DFT results

- Sr2HfPd3Sb4 in P-4m2, 121Sb Mössbauer spectrum: DFT (r2SCAN) mean IS (vs. InSb) 0.55 mm/s
- Li4Nb3V3Sb2O16 in Cm, 121Sb Mössbauer spectrum: DFT (r2SCAN) mean IS (vs. InSb) -7.47 mm/s
- CuScSb2S5 in Cmc21, orthorhombic, 121Sb Mössbauer spectrum: r2SCAN+rVV10 mean IS (vs. InSb) -5.69 mm/s